Calculated properties

According to r2SCAN+rVV10, Ba2Mg2P3 [C2/m, no. 12] has an elastic tensor component C44 of 34.8 GPa, an elastic tensor component C55 of 35.7 GPa, an elastic tensor component C66 of 32.1 GPa, an elastic tensor component C15 of -4.9 GPa, an elastic tensor component C25 of 4.8 GPa and an elastic tensor component C35 of -0.6 GPa.
According to HSEsol, the point defect Cd_Ag in AgCu2In2Ni [P3m1, no. 156] (1-in-6 replacement) has a D(E) averaged from about 0.4 eV below to about 0.4 eV above E_F of 0.251 states/eV per atom.